DFT (r2SCAN) run on rhombohedral Y3MgCu8 (R3m) finished: Y 4d orbital occupancy per atom = 2.5, centre of gravity of the occupied Y 4d states with respect to the Fermi energy = -2.32 eV, Cu 3d orbital occupancy per atom = 9.7, centre of gravity of the occupied Cu 3d states with respect to the Fermi energy = -3.19 eV
r2SCAN+U run on cubic KUO3 (Pm-3m) finished: O 2p orbital occupancy per atom = 4.7, occupied O 2p band centre relative to the VBM = -2.77 eV